CsPmGeBr₆ in P312, #149; r2SCAN+rVV10; closest Ge–Br contact distance: 2.80 Å; closest Pm–Br contact distance: 2.87 Å; closest Cs–Br contact distance: 3.55 Å